Computed values

RuGa on ZnTe(110) by r²SCAN with HSE06 band edges (remark: this method failed its lab check) → n-SBH 1.14 eV, p-SBH 0.82 eV
CsFeInF6 (C2, no. 5) by r²SCAN+U → ⟨μ_spin(Fe)⟩ including induced moments 4 μ_B
Y12O12(CN2)4TeSe (P-3m1) by DFT-r2SCAN → crystallographic density Dx 4.72 g/cm3, energy relative to competing phases 21 meV/atom, cohesion energy 6.76 eV atom⁻¹
amorphous Zr47Cu31Al13Ni9 by DFT-r2SCAN (remark: a learned potential made the glass; not converged) → S(300 K) 1.6 uV/K
Cr3Fe3GeAs2 (P-62m, no. 189) by r²SCAN + SOC → local orbital moment on Fe for spin quantisation along the a axis 0.050 μ_B
C16H14F6N4O6S2Te2 (P-1, no. 2) by r²SCAN+rVV10 → effective hole mass 9° away from the [110] direction 2.1 mₑ, effective hole mass 20° away from the [1−10] direction 6.7 mₑ
ScZrSb (I4/mmm, no. 139) by DFT-r2SCAN → K0 86 GPa
HfIr2Cu (P4/mmm) by DFT-r2SCAN → Hf 5d PDOS at EF (states/eV/Hf atom) 0.21, Ir 5d PDOS at EF (states/eV/Ir atom) 1.25, Cu 3d PDOS at EF (states/eV/Cu atom) 0.45
Zn4B6O12Se (I-43m, no. 217) by DFT-r2SCAN → energy above the convex hull 0.0 meV/atom, cohesion energy 5.71 eV atom⁻¹, crystallographic density Dx 4.39 g/cm3
NiPtSi2 (P21/m, no. 11) by DFT-r2SCAN → main component Vzz of the EFG tensor at Ni -2.48 ×10²¹ V/m², asymmetry parameter η of the Ni EFG tensor 0.17, magnitude of CQ(Ni) 9.73 MHz, highest zero-field quadrupole resonance frequency of the Ni nuclei 4.89 MHz
La2Co3CuGe4 (P-4m2, no. 115) by DFT-r2SCAN → distance between the nearest cobalt and germanium atoms 2.37 Å, distance between the nearest copper and germanium atoms 2.42 Å, distance between the nearest lanthanum and germanium atoms 3.24 Å
ZrGe (Pnma, no. 62), (001)-oriented surface, 13.4 Å thick film by DFT-PBEsol → workfunction 3.8 eV
Mn5Sb4 (P-6m2, no. 187) by DFT-r2SCAN → ⟨q_Bader⟩(Mn) 0.51 e, ⟨q_Bader⟩(Sb) -0.64 e
AcMgH5 (Cmcm, no. 63) by DFT-r2SCAN → average volume per atom 11 Å3/atom
Al2O3 (Pnnm, no. 58) by PBEsol+D3 → calculated direct gap Eg,dir 3.431 eV [experimental value: Al2O3 (sapphire, R-3c): band gap 9.25 eV]
LaFeSi (P4/nmm, no. 129) by DFT-r2SCAN → mean Bader atomic volume of lanthanum 25.3 Å3, mean Bader atomic volume of iron 13.7 Å3, mean Bader atomic volume of silicon 23.0 Å3
CsKH2S2 (Pm, no. 6) by DFT-PBEsol → average high-frequency dielectric constant 2.974, directionally averaged long-wavelength refractive index 1.724
Hf4NiP (P4/mcc, no. 124) by DFT-r2SCAN → R(450 nm) 51 %, R(550 nm) 52 %, R(633 nm) 54 %, R(650 nm) 54 %
CsNaAg2Po2 (P-3m1, no. 164) by DFT-HSE06 → calculated band gap 0.6 eV
Sr2Ni2AsP (P-6m2, no. 187) by DFT-r2SCAN → g(EF) 0.69 per eV per atom
Lu0.48Zr0.45Ta0.07Ox glass by r²SCAN+rVV10 (remark: a learned potential made the glass; this method failed its lab check; its conductivities tend to be low) → Allen–Feldman κ at 100 K 0.390 W m-1 K-1, Allen–Feldman κ at 150 K 0.538 W m-1 K-1, Allen–Feldman κ at 200 K 0.648 W m-1 K-1, Allen–Feldman κ at 250 K 0.726 W m-1 K-1, Allen–Feldman κ at 400 K 0.847 W m-1 K-1, Allen–Feldman κ at 500 K 0.883 W m-1 K-1
In7GeIrO8 (F-43m, no. 216), free carriers (electrons) by HSE06 + SOC → Seebeck coefficient at 300 K and a carrier concentration of 1e+18 cm⁻³ -261 uV/K, Seebeck coefficient at 300 K and a carrier concentration of 1e+19 cm⁻³ -99 uV/K, Seebeck coefficient at 300 K and a carrier concentration of 1e+20 cm⁻³ -27 uV/K
HgC4N3H5Cl2 (P21/m, no. 11), (011)-oriented surface, half a layer of Hg termination above H, from the bulk band edges by r²SCAN+rVV10 → surface ionization potential 6.4 eV
Ta2C(01−12) covered by NiAl(110) by r²SCAN+rVV10 → interfacial work of separation 3.28 J m-2, adhesion energy Wad (capped at twice the metal's surface energy) 3.28 J m-2, contact angle (CA) 50 degrees, separation between the metal and substrate slabs 1.87 Å
FePtPd3Ni3 (Pmm2, no. 25) by DFT (LDA) → calculated band gap 0.0 eV
PdAg (P-6m2, no. 187) by DFT-r2SCAN → real part of the dielectric constant at a wavelength of 633 nm -5.6, ε″(633 nm) 15
In3CrO6 (R-3), at 600 K by r²SCAN+U → Λ_median of heat-carrying phonons 57 nm, median velocity of the phonons responsible for heat conduction 3.2 km s⁻¹, τ_median of heat-conducting phonons 15 ps
Ba4Au9Al13 (P-6m2, no. 187) by DFT-r2SCAN → R(450 nm) 50 %, R(550 nm) 54 %, R(633 nm) 62 %, R(650 nm) 63 %
Au3AsS3 (R3c, no. 161) by DFT-r2SCAN → phonon cutoff frequency 372 cm^-1, arithmetic mean of the phonon frequencies 176 cm^-1, ΘD from the first moment of the phonon DOS 338 K, largest phonon band gap 99 cm^-1, zero-point vibrational energy 32.8 meV/atom, specific heat at constant volume at 298 K 0.210 J g⁻¹ K⁻¹
CsTb5S8 (C2/m, no. 12) by r²SCAN+rVV10 → hole effective mass along [010] 1.1 mₑ, effective hole mass along a direction tilted 9° from the normal to the b–c plane 1.5 mₑ, hole effective mass at 9 degrees from the crystallographic c direction 2.7 mₑ
C12H13N3O4 (Cc, no. 9) by r²SCAN+rVV10 → mean Bader atomic volume of carbon 10.1 Å3, mean Bader atomic volume of hydrogen 5.3 Å3, mean Bader atomic volume of oxygen 16.4 Å3, mean Bader atomic volume of nitrogen 10.6 Å3
SiH/SnS2 heterobilayer by HSE06 with r²SCAN's spin-orbit shift (remark: unreliable, as it has next to no gap) → calculated band gap Eg of the bottom layer 2.46 eV, calculated band gap Eg of the top layer 2.91 eV